At the r2SCAN+U level, ReMo2Ba4O12 in R-3m shows a density of 7.05 g/cm³ and an energy above competing phases of 31 meV/atom. At the r2SCAN+U level, Cu12K14O13 in Pm-3m shows a density of 3.01 g/cm³ and an energy above competing phases of 40 meV/atom.